PBEsol+DMFT run on BaCoP2V in I-4m2, #119, pressure: 3 GPa finished: electronic specific-heat coefficient γ = 22.200 mJ/(mol K²)
PBEsol+DMFT run on NbCo4Ag in F-43m finished: electronic specific-heat coefficient γ = 43.932 mJ/(mol K²)
PBEsol+DMFT run on B2IrRhSr in P2/c, #13, 2/2 superlattice finished: electronic specific-heat coefficient γ = 2.620 mJ/(mol K²)
PBEsol+DMFT run on Al3CoSc3Si2 in P-62m, #189 finished: electronic specific-heat coefficient γ = 7.272 mJ/(mol K²)